{"formula": "WS2 doped to 10^20.65 cm⁻³ with niobium, grown at 1100 °C in 10^−3 bar of hydrogen with the anion chemical potential a fraction 0.8 of the way from the anion-poor to the anion-rich limit, and subsequently annealed at 775 °C", "xc": "HSE06 defect energies with mass action", "remark": "hydrogen from H2 or its compound with the anion, whichever gives it the lower chemical potential", "log10 of the holes per cm³": 20.65, "log10 of the solubility per cm³": 20.66, "supersaturation [eV]": -0.00481}